Calculated properties

The (01-120) surface of Cd5SeS4 (R3m) (ending in Cd5SeS4 over Cd5SeS4, from the bulk band edges) was studied in HSE06, where its conduction band minimum below the vacuum level equals 4.56 eV.
Within r²SCAN, the (100) tetragonal MgAg2GeS4 surface (I-4, #82) (11.3 Å film) is found to have a conduction band minimum below the vacuum level of 4.63 eV.
Within r²SCAN, the (101) orthorhombic MgB4 surface (Pnma, #62) (2 B termination above B, from the bulk band edges) is found to have a conduction band minimum below the vacuum level of 3.13 eV.
Within r²SCAN, the (010) monoclinic YWN3 surface (C2/m, #12) (7.1 Å film) is found to have a conduction band minimum below the vacuum level of 3.57 eV.
The (001) surface of CsVO2(SeO3) (P21) (ending in O over Se and Cs, from the bulk band edges) was studied in r²SCAN, where its conduction band minimum below the vacuum level equals 3.09 eV.
Within r²SCAN, the (101) monoclinic Sr2Bi2O5 surface (P2_1/m, #11) (Bi termination above O (out of SrO), 2 O, Bi, Sr (out of SrO), Sr and 2 O, from the bulk band edges) is found to have a conduction band minimum below the vacuum level of 3.03 eV.
Within r²SCAN, the (100) monoclinic BaBi2F8 surface (C2/m, #12) (2 F termination above F, from the bulk band edges) is found to have a conduction band minimum below the vacuum level of 2.66 eV.
the (123) orthorhombic LiCuVO4 surface (Imma, #74) (O termination above half a plane of Li, V, 2 O, O, O, LiCu2 and O, from the bulk band edges) was studied in r²SCAN, where its conduction band minimum below the vacuum level equals 6.05 eV.
Within r2SCAN+U, a (100) slab of triclinic MoO(SO4) (P-1, #2) (S termination above O, from the bulk band edges) is found to have a conduction band minimum below the vacuum level of 4.39 eV.
Within HSEsol, the (010) monoclinic AuCoS2 surface (P2/c, #13) (16.6 Å film) is found to have a conduction band minimum below the vacuum level of 4.78 eV.
Within HSE06, the (010) surface of Rb4P21I (Cmcm) (ending in half a plane of Rb over P, from the bulk band edges) is found to have a conduction band minimum below the vacuum level of 2.63 eV.
Within r2SCAN+rVV10, the (100) monoclinic Th(C2O4)2·2H2O surface (C2/c, #15) (H termination above H, half a plane of O and O, from the bulk band edges) is found to have a conduction band minimum below the vacuum level of 2.94 eV.